First-principles data

[OFR2] tetragonal Ag2 Ge1 Ni1 Se4 (No. 82), ferromagnetic (110) planes stacked antiferromagnetically (remark: doubtful: it includes the strain energy of another functional's geometry): E − E(FM start) = 10.14 meV per Ni atom